Crystal  Space group  Method  Result
monoclinic LiInCl₄ (lithium indium chloride)  No. 12  r2SCAN+rVV10  exfoliation energy 11.1 meV/Å²; exfoliation energy 43 meV/atom; exfoliation energy from a better stacking 11.3 meV/Å²; layer ionisation energy 8.40 eV
rhombohedral As₂SeS₂  No. 166  r2SCAN+D4  exfoliation energy 16.4 meV/Å²; exfoliation energy without the dispersion term 3.84 meV/Å²
rhombohedral Ag₂ZrBr₆ (silver zirconium bromide)  No. 148  r2SCAN+rVV10  exfoliation energy 13.3 meV/Å²; exfoliation energy 61 meV/atom; layer ionisation energy 6.62 eV; layer electron affinity 4.59 eV
PtNb8S20  C2/m  r2SCAN+rVV10  exfoliation energy 21.4 meV/Å²; exfoliation energy 58 meV/atom; layer states at Fermi level 0.21 per eV per atom; layer work function 5.58 eV; layer thickness between outermost nuclei 7.25 Å
monoclinic SrGe₂I₆  No. 12  r2SCAN+rVV10  exfoliation energy 11.2 meV/Å²; exfoliation energy 63 meV/atom; exfoliation energy from a better stacking 11.7 meV/Å²
tetragonal titanium monotelluride  No. 129  r2SCAN+rVV10  exfoliation energy 29.1 meV/Å²; exfoliation energy 93 meV/atom; layer states at Fermi level 0.56 per eV per atom; layer work function 3.88 eV; layer net moment 0.30 μB per formula unit
rhombohedral intermetallic Sr₂PdZn  No. 160  r2SCAN+rVV10  exfoliation energy 44.2 meV/Å²; exfoliation energy 185 meV/atom; layer states at Fermi level 0.65 per eV per atom; layer work function 2.92 eV; layer thickness between outermost nuclei 3.94 Å
orthorhombic titanium nitride bromide  No. 59  r2SCAN+rVV10  exfoliation energy 15.9 meV/Å²; exfoliation energy 35 meV/atom; layer ionisation energy 6.57 eV; layer electron affinity 5.67 eV; layer thickness between outermost nuclei 5.47 Å
monoclinic HfTeS₄  No. 12  r2SCAN+rVV10  exfoliation energy 17.0 meV/Å²; exfoliation energy 69 meV/atom; layer ionisation energy 6.15 eV
monoclinic Ag₂ThI₈ (silver thorium iodide)  No. 12  r2SCAN+rVV10  exfoliation energy 10.4 meV/Å²; exfoliation energy 76 meV/atom; layer ionisation energy 6.40 eV
Ni3Fe2(SeO3)6·2H2O  P-1  r2SCAN+U+rVV10  exfoliation energy 38.66 meV/Å²
trigonal Ta₃S₄ (tantalum sulfide)  No. 156  r2SCAN+rVV10  exfoliation energy 25.5 meV/Å²; exfoliation energy without the dispersion term 3.6 meV/Å²
monoclinic CoCr₃Cl₁₂ (cobalt chromium chloride)  No. 3  r2SCAN+U+rVV10  exfoliation energy 13.1 meV/Å²
monoclinic gold monosulfide  No. 12  r2SCAN+rVV10  exfoliation energy 25.6 meV/Å²; exfoliation energy 139 meV/atom; layer ionisation energy 6.30 eV
FeTaSe3  P21/m  r2SCAN+rVV10  exfoliation energy 20.62 meV/Å²
LaSbS2Br2  P21/c  r2SCAN+rVV10  exfoliation energy 20.6 meV/Å²; exfoliation energy 70 meV/atom; layer ionisation energy 6.06 eV
monoclinic Ni₂MnTe₆ (nickel manganese telluride)  No. 12  r2SCAN+rVV10  exfoliation energy 27.0 meV/Å²; exfoliation energy 113 meV/atom; exfoliation energy from a better stacking 28.4 meV/Å²; layer states at Fermi level 0.51 per eV per atom; layer work function 4.76 eV
monoclinic Pb₇Sb₂F₂₀  No. 12  r2SCAN+rVV10  exfoliation energy 25.6 meV/Å²
monoclinic SnGeS₂  No. 6  r2SCAN+rVV10  exfoliation energy 26.2 meV/Å²; exfoliation energy 140 meV/atom; layer step in vacuum level 0.36 eV
trigonal bismuth telluride  No. 164  r2SCAN+rVV10  exfoliation energy 17.4 meV/Å²; exfoliation energy 58 meV/atom; exfoliation energy from a better stacking 19.2 meV/Å²
hexagonal tungsten disulfide  No. 194  r2SCAN+rVV10  exfoliation energy 20.7 meV/Å²; exfoliation energy 60 meV/atom; exfoliation energy from a better stacking 22.8 meV/Å²; layer ionisation energy 5.96 eV
MoSe2  P63/mmc  r2SCAN+rVV10  exfoliation energy 22.8 meV/Å²; exfoliation energy 72 meV/atom; layer ionisation energy 5.59 eV; layer electron affinity 4.02 eV; layer thickness between outermost nuclei 3.31 Å
CrSiS3  R-3  r2SCAN+rVV10  exfoliation energy 19.4 meV/Å²; exfoliation energy without the dispersion term 3.97 meV/Å²
tetragonal Ta₂Se (tantalum selenide)  No. 129  r2SCAN+D4  exfoliation energy 25.4 meV/Å²; exfoliation energy without the dispersion term 9.19 meV/Å²